Computed values

r2SCAN+rVV10 run on amorphous Nb70Si22Ta8 oxide (remark: a learned potential made the glass; the cells have voids; this method failed its lab check; its conductivities tend to be low) finished: harmonic Allen-Feldman heat conductivity at room temperature = 0.738 W/mK, thermal diffusivity at room temperature = 0.369 mm²/s
r2SCAN+rVV10 run on amorphous Ga17Se83 (remark: a learned potential made the glass; this method failed its lab check; its conductivities tend to be low) finished: harmonic Allen-Feldman heat conductivity at room temperature = 0.145 W/mK, thermal diffusivity at room temperature = 0.106 mm²/s
r2SCAN+rVV10 run on amorphous Zr52Y48 oxide (remark: a learned potential made the glass; this method failed its lab check; its conductivities tend to be low) finished: harmonic Allen-Feldman heat conductivity at room temperature = 0.977 W/mK, thermal diffusivity at room temperature = 0.408 mm²/s
r2SCAN+rVV10 run on a-C:H (21 at.% H, ρ = 2.171 g/cm³) (remark: a learned potential made the glass; this method failed its lab check; its conductivities tend to be low) finished: harmonic Allen-Feldman heat conductivity at room temperature = 1.45 W/mK, thermal diffusivity at room temperature = 0.808 mm²/s